DFT results

1. SnCo2Rh (P4/mmm): HSEsol (remark: without LO-TO splitting) highest zone-center phonon frequency 242 cm⁻¹
2. CaAgSb (Pnma): r2SCAN meta-GGA (remark: without LO-TO splitting) highest zone-center phonon frequency 211 cm⁻¹
3. G-phase Al16Ni7Sc6: r2SCAN meta-GGA (remark: without LO-TO splitting) highest zone-center phonon frequency 391 cm⁻¹
4. ScUS3 (Cmcm): r2SCAN meta-GGA (remark: without LO-TO splitting) highest zone-center phonon frequency 355 cm⁻¹
5. Cu2SiO4 (I-42d): MACE-MPA-0 (machine-learned potential) (remark: without LO-TO splitting) highest zone-center phonon frequency 759 cm⁻¹
6. SnLi2Rb2O4 (C2/m): DFT (PBEsol) (remark: without LO-TO splitting) highest zone-center phonon frequency 636 cm⁻¹
7. Hf4Co7Ge6 (Im-3m): r2SCAN meta-GGA (remark: without LO-TO splitting) highest zone-center phonon frequency 307 cm⁻¹
8. AlSc2YN4 (R-3m), +1.6% biaxial strain parallel to (10-10), zero out-of-plane strain: DFT (PBEsol) (remark: without LO-TO splitting) highest zone-center phonon frequency 643 cm⁻¹
9. GaIn3Sc4Sr4 (I4mm), uniaxially strained by -2% along [110]: DFT (PBEsol) (remark: without LO-TO splitting) highest zone-center phonon frequency 223 cm⁻¹
10. Sc2Sr3O5Se (P4/mmm): r2SCAN meta-GGA (remark: without LO-TO splitting) highest zone-center phonon frequency 744 cm⁻¹
11. PbCdCu2S2Se2 (C2), [010], [100] shear strain component = +3.6%: r2SCAN meta-GGA (remark: without LO-TO splitting) highest zone-center phonon frequency 280 cm⁻¹
12. RuFe2Cr (P4mm): PET-OMat-S (machine-learned potential) (remark: not the ground state; without LO-TO splitting) highest zone-center phonon frequency 272 cm⁻¹
13. Ga2Na2STe3 (P3m1): r2SCAN+D3(BJ) (remark: without LO-TO splitting) highest zone-center phonon frequency 356 cm⁻¹
14. WV (Fd-3m), same cell size and shape as TaW: DFT-LDA (remark: without LO-TO splitting) highest zone-center phonon frequency 225 cm⁻¹
15. Mn2AlSi (I4mm): HSE06 hybrid DFT (remark: without LO-TO splitting) highest zone-center phonon frequency 519 cm⁻¹
16. Hg4S3Se (I4/mmm), same cell size and shape as Cd4S3Se: DFT (PBEsol) (remark: without LO-TO splitting) highest zone-center phonon frequency 251 cm⁻¹